Computed values

1. orthorhombic Co5Ni3Pt2 (No. 38): EAM (force field) unit cell volume (20 atoms) 230.3 Å³
2. hexagonal Hf4BiAsP2 (No. 187): DFT-r2SCAN unit-cell volume 159.6 Å³, number of atoms in the cell 8
3. CsTaCl6 (R-3): WC unit-cell volume (hexagonal axes, 24 atoms) 699.7 Å³
4. rhombohedral Sc2(CN2)3 (No. 167): r2SCAN+rVV10 volume of the unit cell (hexagonal axes, Z = 6) 878.5 Å³
5. tetragonal YGaSnSi (No. 123): SG4 conventional cell volume (8 atoms) 162.7 Å³
6. orthorhombic Ga2InP2As (No. 25): PET-OMat-S (machine-learned potential) unit cell volume (12 atoms) 283.4 Å³, volume per atom 23.62 Å³
7. trigonal CuSbPCl (No. 156): MACE-MPA-0+D3(BJ) (machine-learned potential) cell volume (Z = 1) 78.54 Å³
8. tetragonal CaZnAsN (No. 129): DFT-PBEsol unit cell volume (Z = 2) 135.2 Å³, volume per atom 16.90 Å³
9. monoclinic HfZr7C5N3 (No. 8): DFT-PBEsol unit-cell volume (Z = 2) 394.2 Å³
10. CaF2-type NiSi2: DFT-PBE unit cell volume (Z = 4) 161.6 Å³
11. monoclinic In2GaAl3As6 (No. 8): DFT (LDA) unit cell volume (Z = 2) 577.7 Å³
12. triclinic TaReO6 (No. 1): DFT-r2SCAN unit cell volume 108.5 Å³, number of atoms in the cell 8
13. orthorhombic La4Pt2CuAg5 (No. 42): DFT-PBEsol cell volume V 1090 Å³, number of formula units Z 4
14. tetragonal ZrSnSe2S2 (No. 81): vdW-DF-C09 (remark: doubtful: it relaxed to a cell whose proportions differ from the given one's by over 8%) volume of the unit cell 329.6 Å³, number of formula units Z 2
15. Ag2BiGeO5 (P21/c): r2SCAN+rVV10 unit cell volume (Z = 4) 545.4 Å³
16. monoclinic MnF3 (No. 12): PBE+U unit cell volume 210.7 Å³, number of atoms in the cell 16, volume per atom 13.17 Å³
17. hexagonal MoP (No. 194): DFT-PBE cell volume V 58.19 Å³, number of formula units Z 2, volume per atom 14.55 Å³
18. TlFePaO5 (P-1): r2SCAN+U cell volume (Z = 2) 256.0 Å³, volume per atom 16.00 Å³
19. rhombohedral CdHg2Zn2Te5 (No. 160): Stillinger-Weber (force field) unit cell volume (hexagonal axes) 943.8 Å³, number of formula units Z 3, volume per atom 31.46 Å³
20. BaGe (P212121): DFT-PBE volume of the conventional unit cell 528.3 Å³, number of formula units Z 8
21. tetragonal Sc3GaN4 (No. 123): DFT-PBEsol volume of the unit cell 86.31 Å³, number of formula units Z 1
22. monoclinic Ge2SSe (No. 11): rev-vdW-DF2 cell volume V 177.7 Å³, number of formula units Z 2, volume per atom 22.21 Å³
23. CuGe2 (I4/mmm): DFT-PBE unit cell volume (6 atoms) 103.0 Å³
24. orthorhombic AlGa (No. 63): DFT-HSE06 (remark: doubtful: it relaxed to a cell whose proportions differ from the given one's by over 8%) unit cell volume 148.5 Å³, number of formula units Z 4, volume per atom 18.56 Å³